DFT results

Hf6N (space group P-31m) was studied in r²SCAN, where its rms displacement at 298 K (Hf, c) equals 0.064 Å, its rms displacement at 298 K (Hf, perpendicular to c) equals 0.064 Å, its rms displacement at 298 K (N, c) equals 0.066 Å and its rms displacement at 298 K (N, perpendicular to c) equals 0.069 Å.
Within r²SCAN, Sc₄IrPt₂ (space group R-3m) is found to have a unscreened plasma energy of free electrons of 3.67 eV, a least unscreened plasma energy over polarisations of 3.50 eV, a lowest plasmon of 12.12 eV, a plasmonic quality −ε1/ε2 at 633 nm of 0.12, a sunlight absorbed by an opaque piece of 47 % and a daylight through a 10 nm film of 30 %.